Computed values

When HgSnBiP (I2₁2₁2₁) is calculated with DFT-r2SCAN, the cell volume (Z = 4) is 497.7 Å³.
We ran DFT-PBEsol on Ga2TaNbO8 (P2) and found that its cell volume is 127.4 Å³ and its number of formula units Z is 1.